Calculated properties

DFT-r2SCAN run on AgAu₅Sn₆ (space group C2/m) finished: mean Bader charge (Ag) = -0.17 e, mean Bader charge (Au) = -0.75 e, mean Bader charge (Sn) = 0.66 e
DFT-r2SCAN run on CrVO4-type indium phosphate finished: mean Bader charge (In) = 2.11 e, mean Bader charge (P) = 3.88 e, mean Bader charge (O) = -1.50 e
r²SCAN+rVV10 run on Rb₅O₂Br (space group Cmcm) finished: mean Bader charge (Rb) = 0.76 e, mean Bader charge (O) = -1.49 e, mean Bader charge (Br) = -0.85 e
DFT-r2SCAN run on BaIr₂Zn₂ (space group I4/mmm) finished: mean Bader charge (Ba) = 1.28 e, mean Bader charge (Ir) = -0.96 e, mean Bader charge (Zn) = 0.32 e
DFT-r2SCAN run on LaCu₄Sb₃ (space group P4/mmm) finished: mean Bader charge (La) = 1.54 e, mean Bader charge (Cu) = -0.02 e, mean Bader charge (Sb) = -0.49 e
DFT-r2SCAN run on La2Pt3SnSi4 (space group P-4m2) finished: mean Bader charge (La) = 1.58 e, mean Bader charge (Pt) = -1.70 e, mean Bader charge (Sn) = 0.16 e, mean Bader charge (Si) = 0.45 e
DFT-r2SCAN run on Sr₃Au₂Zn₂P₄ (space group P-3m1) finished: mean Bader charge (Sr) = 1.46 e, mean Bader charge (Au) = -0.65 e, mean Bader charge (Zn) = 0.62 e, mean Bader charge (P) = -1.08 e
DFT-r2SCAN run on Ti₄V₂In₃N₃ (space group C2/c) finished: mean Bader charge (Ti) = 1.45 e, mean Bader charge (V) = 1.08 e, mean Bader charge (In) = -0.76 e, mean Bader charge (N) = -1.89 e
DFT-r2SCAN run on Sr3CaO4 (space group Pm-3m) finished: mean Bader charge (Sr) = 1.52 e, mean Bader charge (Ca) = 1.55 e, mean Bader charge (O) = -1.53 e
r²SCAN+rVV10 run on (C₆H₄O₂)(C₆I₂F₄) (space group P-1) finished: mean Bader charge (C) = 0.34 e, mean Bader charge (H) = 0.10 e, mean Bader charge (O) = -1.14 e, mean Bader charge (I) = 0.29 e, mean Bader charge (F) = -0.69 e
r²SCAN+rVV10 run on TlLaZnTe₃ (space group Cmcm) finished: mean Bader charge (Tl) = 0.53 e, mean Bader charge (La) = 1.72 e, mean Bader charge (Zn) = 0.49 e, mean Bader charge (Te) = -0.91 e
DFT-r2SCAN run on CaMg3 (space group P63/mmc) finished: mean Bader charge (Ca) = 1.22 e, mean Bader charge (Mg) = -0.41 e